zinc-blende BeSe (F-43m) / r2SCAN meta-GGA / temperature coefficient of the valence band edge at 300 K (fixed lattice) 0.19 meV/K / zero-point renormalization of the valence band maximum at fixed lattice parameters 77 meV / phonon-induced shift of the valence band top at T = 300 K in a fixed cell 109 meV
boron subarsenide (B6As) / r2SCAN meta-GGA / temperature coefficient of the valence band edge at 300 K (fixed lattice) 0.10 meV/K / zero-point renormalization of the valence band maximum at fixed lattice parameters 84 meV / phonon-induced shift of the valence band top at T = 300 K in a fixed cell 96 meV